Computed values

Crystal  Symmetry  Case  Method  Result
YLiB$_{12}$  No. 225  -  r2SCAN  reflectivity difference ΔR between polarisations at λ = 633 nm 0 points; average interband ε$_{2}$ from 800 to 2500 nm 0.0; mean absorption cross section per unit volume of a small sphere in water at wavelengths from 700 to 1350 nm 0.165 μm² per μm³; mean absorption cross section per unit volume of a small sphere in water at wavelengths from 400 to 700 nm 3.9 μm² per μm³
Ca4ZrN3  P21/m  wavelength: 633, thickness: 10  r2SCAN  reflectivity difference ΔR between polarisations at λ = 633 nm 23 points; mean absorption cross section per unit volume of a small sphere in water at wavelengths from 400 to 700 nm 14.5 μm² per μm³; mean absorption cross section per unit volume of a small sphere in water at wavelengths from 700 to 1350 nm 20.0 μm² per μm³; average interband ε$_{2}$ from 800 to 2500 nm 7.7